Calculated properties

MnPd8 (space group I4/mmm); LDA; total magnetization 4.8 μB per formula unit
AuScHf2N2 (space group P63/mmc); LDA; total magnetization 0.00 μB per formula unit
MgZnSi2Sb4 (space group I-4); r²SCAN; total magnetization 0.00 μB per formula unit
Ta4OsFe3 (space group P4/mmm); HSE06 (remark: another spin order may be lower); total magnetization 4.92 μB per formula unit
Y3Co2Si2 (space group Pbcm); PBE; total magnetization 0.00 μB per formula unit
La3Mg4Ge4 (space group Immm); r²SCAN; total magnetization 0.71 μB per formula unit
BaSn4Te5 (space group I4/m); r²SCAN+rVV10; total magnetization 0.00 μB per formula unit
Li2Be2MnAl2O7 (space group P3m1); r²SCAN+U; total magnetization 0.00 μB per formula unit
V2FePd5 (space group I4/mmm); PBEsol (remark: another spin order may be lower); total magnetization 3.79 μB per formula unit
MnCo3Ni (space group R3m); r²SCAN+rVV10 (remark: another spin order may be lower); total magnetization 9.84 μB per formula unit
Ta3S4 (space group P63/m); vdW-DF3-opt2; total magnetization 0.00 μB per formula unit
Rh3Sn (space group P4/mmm); PBE; total magnetization 0.00 μB per formula unit